r²SCAN gives copper chromium disulfide [R3m] a unit cell volume (hexagonal axes) of 196.1 Å³, a number of formula units Z of 3 and a volume per atom of 16.34 Å³.
HSE06 gives As₄Ba₂CoIr₃ [C222] a unit cell volume (Z = 2) of 420.2 Å³.
HSE06 gives AuNiO₂ [R3̄m] a unit cell volume (hexagonal axes) of 138.0 Å³ and a number of atoms in the cell of 12.
r2SCAN+rVV10 predicts that I₄S₉V₄ [P4/nmm] has a unit cell volume (34 atoms) of 940.4 Å³.
r²SCAN gives Ba₂CuN₃Zr [Cmcm] a unit cell volume (112 atoms) of 2345 Å³.
HSE06 predicts that AlBa₂O₄ [I4/mmm] has a unit cell volume of 204.0 Å³, a number of atoms in the cell of 14 and a volume per atom of 14.57 Å³.
r2SCAN+rVV10 gives Ag₄PtSe₃ [P1̄] a unit cell volume of 327.8 Å³, a number of formula units Z of 2 and a volume per atom of 20.49 Å³.
PBEsol+D3 gives thortveitite-type indium disilicate a unit cell volume (22 atoms) of 264.0 Å³ and a volume per atom of 12.00 Å³.
PET-MAD-S 1.6 (machine-learned potential) predicts that Ca₃O₇Re₂ [I4/mmm] has a unit cell volume of 299.3 Å³ and a number of formula units Z of 2.
r²SCAN gives AgH₂Pd₂ [I4/mmm] a unit cell volume (10 atoms) of 103.9 Å³.
r²SCAN predicts that BiKP₂S₆ [P2₁] has a unit cell volume (Z = 2) of 501.8 Å³.
r2SCAN+SOC gives Al₂Ga₂La₃ [Immm] a unit cell volume of 381.6 Å³ and a number of atoms in the cell of 14.